Simulation summary

Calculations on tetragonal Mg₃PtZn₂ [#123] with r2SCAN+SOC yield a cell volume V (Z = 1) of 99.93 Å³ and a volume per atom of 16.65 Å³.
With PET-OMat-S (machine-learned potential), we obtain for tetragonal Ta₈Ni [#139] a cell volume (18 atoms) of 314.4 Å³.
With r2SCAN, we obtain for triclinic Zn₃In₂O₆ [#1] a volume of the conventional unit cell (44 atoms) of 554.0 Å³ and a volume per atom of 12.59 Å³.
With r2SCAN, we obtain for triclinic Ta₂Nb₅Pd₂ [#2] a cell volume V (9 atoms) of 154.9 Å³.
Calculations on trigonal CrI₂ [#162] with r2SCAN+rVV10 yield a unit cell volume of 279.3 Å³ and a number of formula units Z of 3.
With PBEsol, we obtain for SrMgYTaO6 [F-43m] a volume of the conventional unit cell (Z = 4) of 485.0 Å³.
With r2SCAN+U, we obtain for cubic Cs₂FeVBr₆ [#225] a cell volume V (Z = 4) of 1230 Å³.
Calculations on Ca2Zn2Sb2O [P63/mmc] with PET-OMAD-S (machine-learned potential) yield a conventional cell volume of 305.1 Å³ and a number of atoms in the cell of 14.
With rVV10, we obtain for WSTe [R3m] a cell volume (hexagonal axes) of 403.7 Å³ and a number of formula units Z of 6.
With PBEsol, we obtain for trigonal Ga₃Al₅P₈ [#156] a unit cell volume of 325.4 Å³, a number of formula units Z of 1 and a volume per atom of 20.34 Å³.
With r2SCAN, we obtain for monoclinic Rb₃NiO₃ [#12] a volume of the unit cell (Z = 4) of 549.9 Å³.
With r2SCAN+D3(BJ), we obtain for orthorhombic CaSe₂ [#63] a conventional cell volume (12 atoms) of 313.4 Å³.
Calculations on monoclinic Pb₃Bi(PO₄)₃ [#9] with revTPSS yield a cell volume V (Z = 4) of 1137 Å³.
With LDA, we obtain for tetragonal MoAl [#129] a conventional cell volume (Z = 2) of 59.17 Å³ and a volume per atom of 14.79 Å³.
With r2SCAN+rVV10, we obtain for rhombohedral Cs₂TlBiBr₆ [#148] a unit-cell volume (hexagonal axes, 30 atoms) of 1201 Å³.
With r2SCAN+U, we obtain for monoclinic Ni₂O₂(OH) [#12] a volume of the unit cell (Z = 4) of 212.6 Å³ and a volume per atom of 8.860 Å³.